Compound; Symmetry; Functional; Result
K3GeO3(NH2); P-1; DFT-r2SCAN; "RMS atomic displacement (H, a axis, 298 K) 0.190 Å; rms displacement u_rms of H along [010] at T = 298 K 0.173 Å; root mean square atomic displacement (H, ∥ c, 298 K) 0.164 Å"
rhombohedral PrZnPO; -; DFT-r2SCAN; "root mean square atomic displacement (Pr, ∥ c, 298 K) 0.071 Å; 298 K rms displacement ⟨u_⊥c²⟩^(1/2) of praseodymium atoms 0.068 Å; root mean square atomic displacement (Zn, ∥ c, 298 K) 0.098 Å; 298 K rms displacement ⟨u_⊥c²⟩^(1/2) of zinc atoms 0.092 Å; root mean square atomic displacement (P, ∥ c, 298 K) 0.078 Å; 298 K rms displacement ⟨u_⊥c²⟩^(1/2) of phosphorus atoms 0.078 Å"
BiCuZrS4; Imma; DFT-r2SCAN; "RMS atomic displacement (Bi, a axis, 298 K) 0.112 Å; rms displacement u_rms of Bi along [010] at T = 298 K 0.096 Å; root mean square atomic displacement (Bi, ∥ c, 298 K) 0.101 Å; RMS atomic displacement (Cu, a axis, 298 K) 0.115 Å; rms displacement u_rms of Cu along [010] at T = 298 K 0.144 Å; root mean square atomic displacement (Cu, ∥ c, 298 K) 0.116 Å"
Rb2P2S6; Immm; r2SCAN+rVV10; "RMS atomic displacement (Rb, a axis, 298 K) 0.169 Å; rms displacement u_rms of Rb along [010] at T = 298 K 0.165 Å; root mean square atomic displacement (Rb, ∥ c, 298 K) 0.171 Å; RMS atomic displacement (P, a axis, 298 K) 0.135 Å; rms displacement u_rms of P along [010] at T = 298 K 0.152 Å; root mean square atomic displacement (P, ∥ c, 298 K) 0.127 Å"
RbCrSe2; R3m; DFT-r2SCAN; "root mean square atomic displacement (Rb, ∥ c, 298 K) 0.116 Å; 298 K rms displacement ⟨u_⊥c²⟩^(1/2) of rubidium atoms 0.128 Å; root mean square atomic displacement (Cr, ∥ c, 298 K) 0.088 Å; 298 K rms displacement ⟨u_⊥c²⟩^(1/2) of chromium atoms 0.081 Å; root mean square atomic displacement (Se, ∥ c, 298 K) 0.089 Å; 298 K rms displacement ⟨u_⊥c²⟩^(1/2) of selenium atoms 0.089 Å"
Mg2NiO3; Immm; r2SCAN+U; "RMS atomic displacement (Mg, a axis, 298 K) 0.063 Å; rms displacement u_rms of Mg along [010] at T = 298 K 0.064 Å; root mean square atomic displacement (Mg, ∥ c, 298 K) 0.063 Å; RMS atomic displacement (Ni, a axis, 298 K) 0.058 Å; rms displacement u_rms of Ni along [010] at T = 298 K 0.057 Å; root mean square atomic displacement (Ni, ∥ c, 298 K) 0.059 Å"
Mg2ZrO4; C2/m; DFT-r2SCAN; "RMS atomic displacement (O, a axis, 298 K) 0.081 Å; rms displacement u_rms of O along [010] at T = 298 K 0.073 Å; root mean square atomic displacement (O, ∥ c, 298 K) 0.079 Å"
ω-titanium; -; DFT-r2SCAN; "root mean square atomic displacement (Ti, ∥ c, 298 K) 0.072 Å; 298 K rms displacement ⟨u_⊥c²⟩^(1/2) of titanium atoms 0.079 Å"